First-principles data

Q: What does r²SCAN with HSE06 band edges give for the Ag/Cd2SeTe(110) contact (remark: this method failed a lab check: a barrier's change between two contacts on one III–V crystal; this method failed a lab check: a barrier's change between two nitrides or other such compounds on Si or Ge)?
A: The electron Schottky barrier is 0.0789 eV and the hole Schottky barrier is 1.02 eV.

Task: estimate the r²SCAN+U result for the (011) surface of monoclinic WGaSr2O6 (P21/c) (half a plane of Ga termination above SrO2, from the bulk band edges).
Answer: CBM depth below vacuum 2.6 eV

Q: What does SevenNet-l3i5 (machine-learned potential) give for cubic Ni2Y (Fd-3m)?
A: The formation energy per atom is -0.4 eV per atom.

Q: What does r²SCAN give for rhombohedral CuPdMn2Sb2 (R3m)?
A: The Mn 3d partial density of states at the Fermi level per eV per Mn atom is 0.094, the Pd 4d partial density of states at the Fermi level per eV per Pd atom is 0.097, the Cu 3d partial density of states at the Fermi level per eV per Cu atom is 0.042, the Sb 5s partial density of states at the Fermi level per eV per Sb atom is 0.018 and the Sb 5p partial density of states at the Fermi level per eV per Sb atom is 0.30.

Q: What does r²SCAN+rVV10 give for monoclinic Ra2I3Br (C2/m)?
A: The Bader volume averaged over Ra sites is 33.4 Å3, the Bader volume averaged over I sites is 52.5 Å3 and the Bader volume averaged over Br sites is 43.3 Å3.

Task: estimate the r²SCAN+rVV10 result for Pnma La2TiO5(100) on P4/nmm BiOBr(001).
Answer: ideal work of separation 0.699 J/m², minimum distance across the interface d_min 2.61 Å and interface dipole -1.03 eV

Q: What does r²SCAN shifted to the HSE06 gap give for HfTi2Pd4Sb4 (I-42m)?
A: The refractive index n (λ → ∞) is 4.16, the optical dielectric constant is 17.3, the index of refraction at 589 nm is 5.22, the Δn (long-wavelength limit) is 0.000, the double refraction for 589 nm light is 0.754 and the threshold energy for direct absorption of 1 per micrometer is 1.52 eV.

Task: estimate the HSE06 result for orthorhombic YCe2N3 (Immm).
Answer: computed bandgap energy 0.0 eV

Task: estimate the r²SCAN result for SmPS (Pnma).
Answer: zz component of the P electric-field-gradient tensor in its principal axis system -11.2 ×10²¹ V/m² and asymmetry parameter η of the P EFG tensor 0.64

Task: estimate the r²SCAN result for tetragonal AgMoHf (P4/nmm).
Answer: Mo–Mo nearest-neighbor distance 2.77 Å, Ag–Ag nearest-neighbor distance 2.81 Å and distance between the nearest hafnium and molybdenum atoms 2.87 Å

Q: What does HSE06 give for the (0001) surface of rhombohedral RuMgLa2O6 (R-3) (half a plane of Mg termination above LaO3, from the bulk band edges)?
A: The VBM depth below vacuum is 3.8 eV.

Q: What does r²SCAN give for monoclinic In2AgLa2 (C2/m)?
A: The ρ × λ (worst axis) is 38.7 ×10⁻¹⁶ Ω m².

Task: estimate the r²SCAN result for LaCe3Ac2N6 (C2/m).
Answer: distance between the nearest cerium and nitrogen atoms 2.49 Å, distance between the nearest lanthanum and nitrogen atoms 2.67 Å and distance between the nearest actinium and nitrogen atoms 2.71 Å

Task: estimate the r²SCAN result for La2RhIr (P21/m).
Answer: formation energy per atom -0.8 eV per atom

Task: estimate the r²SCAN result for monoclinic InB3O6 (C2).
Answer: mh* along c 2.0 m_e, mh* (∥ b) 4.1 m_e and hole effective mass perpendicular to the bc plane 4.9 m_e

As measured, bulk Ga (Cmce) has a band gap of 0 eV (a metal, no gap).
Q: What does HSE06 give for the (110) surface of body-centered tetragonal Ga (d_slab = 10.0 Å)?
A: The computed bandgap energy is 0.0 eV.

Q: What does r²SCAN+rVV10 give for Pnma Ni2Ge(001) on Fm-3m CaF2(111) (remark: this method failed a lab check: work of separation)?
A: The ideal work of separation is 0.569 J/m².

Q: What does r²SCAN give for La3MgGa2 (P-3m1)?
A: The Bader volume averaged over La sites is 26.8 Å3, the Bader volume averaged over Mg sites is 21.8 Å3 and the Bader volume averaged over Ga sites is 33.3 Å3.

Task: estimate the r²SCAN result for monoclinic Pd2Sr2Si (C2/c).
Answer: unscreened Drude plasma frequency ħω_p 2.77 eV, unscreened plasma energy (minimum over polarisation directions) 1.82 eV, energy of the lowest plasmon mode 11.15 eV, −ε′/ε″ (633 nm) 0.26, total solar absorptance of an opaque surface 45 % and luminous transmittance of a 10 nm thick film 37 %

Q: What does r²SCAN with HSE06 band edges give for boron at the oxygen position in B-Ta2O5 (Wyckoff site 8f, x = 0.11, y = 0.45, z = 0.97) (remark: further charges may be stable)?
A: The zero-phonon line energy E_ZPL for capture of a hole by the defect with charge 0 is 3.92 eV, the relaxation energy for hole capture in charge state 0 is 0.67 eV, the average phonon energy ⟨ħω⟩ for hole trapping at a defect of charge 0 is 70 meV, the Huang–Rhys factor (lower bound) for hole capture in the 0 charge state is 9.6 and the classical barrier for nonradiative hole capture in charge state 0 is 3.95 eV.

Task: estimate the HSE06 result for fluorine at the sulfur position in triclinic Pr3Rb3P4S16 (P-1) (site multiplicity 2, Wyckoff letter i, coordinates 0.27, 0.08, 0.7) (remark: 4f levels left out).
Answer: (+1/-1) charge transition level above the VBM 1.69 eV and (+1/-1) charge transition level below the CBM 1.58 eV

Task: estimate the r²SCAN result for Zr5CS5 (C2/m).
Answer: average net Bader charge per Zr atom 1.81 e, average net Bader charge per C atom -2.25 e and average net Bader charge per S atom -1.36 e

Q: What does r²SCAN+rVV10 with HSE06 band edges give for I41/amd Mo2N(001) on top of Ia-3 Sc2O3(100) (remark: this method failed a lab check: a barrier's change between two metals on one substrate)?
A: The electron Schottky barrier is 1.63 eV and the hole Schottky barrier is 4.06 eV.

Q: What does r²SCAN+rVV10 give for triclinic C8H8N4S (P-1)?
A: The formation energy per atom is 0.0 eV per atom.